With r2SCAN+rVV10 with HSE06 band edges, we obtain for P-6m2 NbN(10-11) on F-43m ZnS(110) (remark: this method failed a lab check: a barrier's change between two metals on one substrate) an n-type SBH of 0.932 eV and a p-type SBH of 2.47 eV. Calculations on HgPuV2O8 (C2/m, No. 12) with r2SCAN yield a 300 K effective density of valence-band states NV of 1.1e+21 cm^-3, an E(VB) − E(VB−1) in the spin channel of the valence-band maximum of 0.04 eV and an absolute VBM↑–VBM↓ separation of 1.08 eV. With PBEsol, we obtain for TiCu2(010) surface (Cmcm, No. 63) (11.3 Å film) an average nearest-neighbor distance of 2.524 Å, a height difference between the highest and lowest nuclei in the film of 9.279 Å and a minimum atomic pair distance r_min of 2.476 Å. With PBEsol, we obtain for HfRuNiZn (Pmmm) an electrical resistivity at 300 K of 13.3 μΩ·cm. With HSE12s, we obtain for BaCuAlSi2 (I-4m2) a calculated Eg of 0.00 eV. Calculations on TaCuAu2 (P4mm, No. 99) with r2SCAN yield a Drude plasma frequency of 5.86 eV, an rms band velocity at the Fermi level of 5.79 ×10⁵ m/s, a ρλ of 9.28 ×10⁻¹⁶ Ω m², a minimum plasma frequency of 4.25 eV, a ħω_p (max) of 6.52 eV and a resistivity scaling figure of merit ρλ for the best axis of 7.74 ×10⁻¹⁶ Ω m². Calculations on Sr2Ni2ZrS5 (C2/m, No. 12) with r2SCAN yield a Sr RMS displacement per axis at 0 K of 0.046 Å, a Ni RMS displacement per axis at 0 K of 0.048 Å, a Zr RMS displacement per axis at 0 K of 0.041 Å and a S RMS displacement per axis at 0 K of 0.051 Å. With r2SCAN+rVV10, we obtain for CH3EuO7S (P4_3, No. 78) a stiffness coefficient c11 of 118 GPa, a stiffness coefficient c12 of 34.3 GPa, a stiffness coefficient c13 of 41.2 GPa, a stiffness coefficient c33 of 89.6 GPa, a stiffness coefficient c44 of 34.2 GPa and a stiffness coefficient c66 of 19.4 GPa.